Computed values

At the r2SCAN level, Ta5Ti3 (P4/mmm) shows a unit-cell volume (Z = 1) of 141.6 Å³ and a volume per atom of 17.70 Å³.

According to r2SCAN, Hf$_{2}$Ir$_{6}$H (Fm$\bar{3}$m, #225) has a unit-cell volume of 498.6 Å³, a number of formula units Z of 4 and a volume per atom of 13.85 Å³.

At the r2SCAN level, NaSi$_{2}$BO$_{6}$ (P1, #1) shows a unit-cell volume of 247.0 Å³ and a number of formula units Z of 2.

According to r2SCAN+rVV10, CsC$_{8}$P (Pnma, #62) has a unit-cell volume of 595.6 Å³, a number of atoms in the cell of 40 and a volume per atom of 14.89 Å³.

According to PBEsol, TiSiN2O (Cc) has a unit-cell volume (20 atoms) of 283.7 Å³.

At the PET-OMat-S+D3(BJ) (machine-learned potential) level, HfZr$_{2}$S$_{6}$ (P$\bar{3}$m1, #164) shows a unit-cell volume of 165.1 Å³, a number of atoms in the cell of 9 and a volume per atom of 18.35 Å³.

At the PBE level, RhVO$_{4}$ (Cmmm, #65) shows a unit-cell volume (Z = 2) of 123.2 Å³ and a volume per atom of 10.27 Å³.

According to r2SCAN, Zn$_{2}$GeSe$_{2}$S$_{2}$ (Fmm2, #42) has a unit-cell volume (28 atoms) of 639.8 Å³ and a volume per atom of 22.85 Å³.

At the HSE12s level, La2Lu2Ge2O (I4/mmm) shows a unit-cell volume (14 atoms) of 330.3 Å³.

According to r2SCAN, Ba2MnO3 (C2/c) has a unit-cell volume of 836.6 Å³ and a number of atoms in the cell of 48.

According to SevenNet-l3i5 (machine-learned potential), Al2GeS (I-42d) has a unit-cell volume of 365.7 Å³ and a number of formula units Z of 4.

At the HISS level, LiZn$_{2}$GaCd (I$\bar{4}$m2, #119) (remark: doubtful: it relaxed to a cell whose proportions differ from the given one's by over 8%) shows a unit-cell volume of 197.6 Å³ and a number of formula units Z of 2.